Computed values

[r2SCAN+U] Fe3Nb(PO4)6 (R3): density = 2.99 g/cm³
[r²SCAN] gamma′-Ni3Al (Pm-3m), +3.6% biaxial strain in the (110) plane: density = 7.302 g/cm³, mean nearest-neighbour (NN) spacing = 2.447 Å, d_min(Ni–first shell) = 2.447 Å, longest Ni bond length in the first coordination shell = 2.583 Å, strain along the (110) plane normal = -1.871 % [experimental value: unstrained Ni3Al (Pm-3m): density 7.5 g/cm³]